First-principles data

Y$_6$CS$_2$ (space group C2/m) was studied in r2SCAN+rVV10, where its enthalpy of formation equals -1.15 eV atom⁻¹.
Within r2SCAN+rVV10, CdAu$_2$Sn (space group Fm$\bar{3}$m) is found to have an enthalpy of formation of -0.04 eV atom⁻¹.
Within r2SCAN meta-GGA, Rh$_8$Ir (space group I4/mmm) is found to have an enthalpy of formation of -0.01 eV atom⁻¹.
Within r2SCAN meta-GGA, Co$_4$Ni$_4$Pd (space group I4/mmm) is found to have an enthalpy of formation of 0.03 eV atom⁻¹.
Within r2SCAN+rVV10, AgZnInTe$_3$ (space group I$\bar{4}$2d) is found to have an enthalpy of formation of -0.38 eV atom⁻¹.
MgHg4O5 (space group I-4) was studied in r2SCAN+rVV10, where its enthalpy of formation equals -0.77 eV atom⁻¹.
Within DFT (PBEsol), V$_4$NbGe$_4$ (space group I4/m) is found to have an enthalpy of formation of 0.01 eV atom⁻¹.
Within r2SCAN meta-GGA, YZrGa$_3$ (space group Cmcm) is found to have an enthalpy of formation of -0.73 eV atom⁻¹.
Within vdW-DF-cx, Pb$_7$Bi$_4$Se$_{13}$ (space group C2/m) is found to have an enthalpy of formation of -0.46 eV atom⁻¹.
Within r2SCAN meta-GGA, MoGa$_2$B (space group P$\bar{3}$m1) is found to have an enthalpy of formation of -0.14 eV atom⁻¹.
zircon-type neodymium vanadate was studied in PBE+D3, where its enthalpy of formation equals -3.01 eV atom⁻¹.
Within r2SCAN+U, SrAg$_3$Co$_4$O$_{12}$ (space group Im$\bar{3}$) is found to have an enthalpy of formation of -0.99 eV atom⁻¹.
Tl$_3$Y$_2$PaS$_6$ (space group C2/m) was studied in r2SCAN+rVV10, where its enthalpy of formation equals -1.56 eV atom⁻¹.
Within B3LYP, cubic calcium fluoride is found to have an enthalpy of formation of -4.27 eV atom⁻¹. Experiment gives it a formation enthalpy of -1219.6 kJ/mol (fluorite, 298.15 K).
GaAl$_3$N$_4$ (space group Pmn2$_1$) was studied in r2SCAN meta-GGA, where its enthalpy of formation equals -1.39 eV atom⁻¹.
Ti3Ge (space group I4/mmm) was studied in r2SCAN meta-GGA, where its enthalpy of formation equals -0.42 eV atom⁻¹.
Mn(N$_2$H$_4$)(SO$_4$) (space group Pccn) was studied in r2SCAN meta-GGA, where its enthalpy of formation equals -0.96 eV atom⁻¹.
Within r2SCAN meta-GGA, Tl$_3$Mg$_2$PaS$_6$ (space group C2/m) is found to have an enthalpy of formation of -1.28 eV atom⁻¹.
Within RPBE, ferroelectric lithium niobate is found to have an enthalpy of formation of -2.42 eV atom⁻¹. In experiments on it, the formation enthalpy is -2.8299 eV/atom (hexagonal, 298 K).
Hf$_2$GaP (space group Cmcm) was studied in rev-vdW-DF2 (remark: doubtful: it includes the strain energy of another functional's geometry), where its enthalpy of formation equals -0.91 eV atom⁻¹.
Within r2SCAN meta-GGA, ZrTi$_3$C$_4$ (space group Pm$\bar{3}$m) is found to have an enthalpy of formation of -0.97 eV atom⁻¹.
ZnCoGeO4 (space group Cmcm) was studied in r2SCAN+U, where its enthalpy of formation equals -1.67 eV atom⁻¹.
Ca4Pd3Ag (space group Pmm2) was studied in r2SCAN meta-GGA, where its enthalpy of formation equals -0.59 eV atom⁻¹.
CuCoSnTe4 (space group Imma) was studied in BEEF-vdW, where its enthalpy of formation equals -0.07 eV atom⁻¹.